Calculated properties

DFT (r2SCAN) predicts that Rh₅PtGa₆ (Immm, orthorhombic) has a volume of the conventional unit cell (Z = 2) of 330.2 Å³ and a volume per atom of 13.76 Å³.

DFT (LDA) gives B20 RuGe (P2₁3, cubic) a conventional cell volume of 110.5 Å³ and a number of formula units Z of 4.

DFT (r2SCAN) gives Ta₂Nb₆Os₇B₂ (Cmmm, orthorhombic) a volume of the conventional unit cell of 503.9 Å³ and a number of formula units Z of 2.

r2SCAN+rVV10 gives In₇AlAs₈ (C2, monoclinic) a cell volume of 875.2 Å³ and a number of formula units Z of 2.

HISS predicts that Mg₆SSe₂Te₃ (Pm, monoclinic) has a unit cell volume of 346.7 Å³ and a number of formula units Z of 1.

DFT-PBEsol gives wurtzite HgS (P63mc) a volume of the unit cell (4 atoms) of 102.2 Å³.

r2SCAN+rVV10 gives K₄CdO₃ (Cc, monoclinic) a unit cell volume (Z = 4) of 682.6 Å³ and a volume per atom of 21.33 Å³.

DFT (r2SCAN) predicts that Cd2SnO4 (Pbam) has a unit cell volume (14 atoms) of 177.7 Å³.

DFT-PBEsol predicts that ZrAgAl (P-6m2, hexagonal) has a cell volume (3 atoms) of 54.56 Å³.

r2SCAN+rVV10 predicts that La₄Sb₃F₃ (R-3m, rhombohedral) has a unit-cell volume (hexagonal axes, 30 atoms) of 759.0 Å³ and a volume per atom of 25.30 Å³.

PET-OMat-S (machine-learned potential) predicts that BiO2 (P42/mnm) has a unit cell volume of 95.96 Å³ and a number of atoms in the cell of 6.

DFT (r2SCAN) gives KLiBeF4 (P3) a cell volume of 164.4 Å³ and a number of atoms in the cell of 14.

DFT (r2SCAN) gives FeGe (Pm-3m, cubic) a unit cell volume (2 atoms) of 23.36 Å³ and a volume per atom of 11.68 Å³.

DFT (r2SCAN) predicts that Sc₃PdGa₃ (C2/m, monoclinic) has a volume of the conventional unit cell of 531.7 Å³ and a number of atoms in the cell of 28.

DFT (r2SCAN) gives Cd₆TiO₈ (Fm-3m, cubic) a unit cell volume of 813.8 Å³, a number of formula units Z of 4 and a volume per atom of 13.56 Å³.

rev-vdW-DF2 predicts that TaS₂ (P-6m2, hexagonal) has a unit cell volume (Z = 4) of 231.9 Å³.

DFT (r2SCAN) predicts that Ta₄PtC₃ (P6₃/mmc, hexagonal) has a unit cell volume (Z = 2) of 202.6 Å³ and a volume per atom of 12.66 Å³.

MACE-MPA-0 (machine-learned potential) predicts that rhombohedral perovskite LaAlO₃ has a cell volume V (hexagonal axes, 30 atoms) of 335.2 Å³ and a volume per atom of 11.17 Å³.

r2SCAN+rVV10 gives Rb₈HBr₄F₃ (R-3m, rhombohedral) a unit cell volume (hexagonal axes) of 1455 Å³, a number of formula units Z of 3 and a volume per atom of 30.31 Å³.

DFT (r2SCAN) gives NaGaSi₂N₄ (Pc, monoclinic) a cell volume V of 170.9 Å³, a number of atoms in the cell of 16 and a volume per atom of 10.68 Å³.

DFT (r2SCAN) gives TbVO₄ (I4₁/a, tetragonal) a unit-cell volume of 285.4 Å³ and a number of formula units Z of 4.

MEAM (force field) gives Ir a unit-cell volume of 56.62 Å³ and a number of atoms in the cell of 4.

DFT (r2SCAN) predicts that LiSrAlAs₂ (P2/m, monoclinic) has a unit cell volume of 228.1 Å³, a number of atoms in the cell of 10 and a volume per atom of 22.81 Å³.

DFT (r2SCAN) predicts that RaO (Fm-3m, cubic) has a cell volume V of 188.2 Å³, a number of atoms in the cell of 8 and a volume per atom of 23.52 Å³.

PET-MAD-S 1.6 (machine-learned potential) gives MoWS₆ (P4mm, tetragonal) (remark: doubtful: it relaxed to a cell whose proportions differ from the given one's by over 8%) a unit cell volume of 224.9 Å³, a number of atoms in the cell of 8 and a volume per atom of 28.12 Å³.

DFT-PBEsol gives YAuO₂ (R-3m, rhombohedral) a cell volume (hexagonal axes) of 194.4 Å³ and a number of atoms in the cell of 12.

vdW-DF-C09 predicts that HfRh₂Ga (I4/mmm, tetragonal) has a volume of the unit cell (Z = 2) of 122.0 Å³.

DFT (r2SCAN) predicts that Pd₂In₃ (P-3m1, trigonal) has a unit cell volume of 99.86 Å³ and a number of formula units Z of 1.

MACE-MPA-0+D3(BJ) (machine-learned potential) predicts that GaAlO3 (R-3) has a conventional cell volume (hexagonal axes) of 275.3 Å³ and a number of formula units Z of 6.

rVV10 gives AlB₅N₄Sb₂ (P3m1, trigonal) a volume of the conventional unit cell (12 atoms) of 153.4 Å³.

hybrid DFT (HSE06) predicts that CaHg₂B₆O₁₂ (C2, monoclinic) has a unit cell volume (84 atoms) of 1042 Å³.

r2SCAN+rVV10 predicts that CsSiHS (P2₁/m, monoclinic) has a unit cell volume (Z = 2) of 203.1 Å³.